When tetragonal Mn4Pd3Ni intermetallic in I4/mmm, #139 is calculated with HSE06 (remark: another spin order may be lower), the magnetic moment per formula unit is 18.68 μB.

When LaMg2MnGaP4 in P3m1 is calculated with r2SCAN+rVV10, the M_tot per f.u. is 0.02 μB.

When monoclinic vanadyl difluoride (VOF2) in Cc, #9 is calculated with r2SCAN+U (remark: the magnetic order is undecided), the magnetic moment per formula unit is 1.0 μB.

We ran PBEsol on tetragonal BaMg4Cd4 intermetallic in I4/mmm, #139 and found that its total magnetic moment is 0.00 μB per formula unit.

When trigonal ScGe5Nb18S36 in P321, #150 is calculated with r2SCAN, the magnetic moment per formula unit is 0.00 μB.

When Fe6GaBi in P-6m2 is calculated with PBE (remark: another spin order may be lower), the magnetic moment per formula unit is 14.51 μB.

We ran r2SCAN on Li3RhHg4 in Im-3m and found that its magnetic moment is 0.00 μB per formula unit.

When trigonal NbSeS in P321, #150 is calculated with rev-vdW-DF2, the total spin moment is 0.00 μB/formula unit.

When triclinic bismuth iridium oxide (Bi2IrO5) in P1, #1 is calculated with r2SCAN+rVV10, the net moment per formula unit is 0.00 μB.

When FeRh2In in Fm-3m is calculated with vdW-DF-cx, the net magnetic moment is 4.24 μB/formula unit.

We ran r2SCAN+rVV10 on cubic potassium hexabromopalladate and found that its net magnetic moment is 0.00 μB per formula unit.

We ran HSE06 on La7Cu16CoO32 in P1 (remark: the magnetic order is undecided) and found that its magnetic moment per formula unit is 4.00 μB.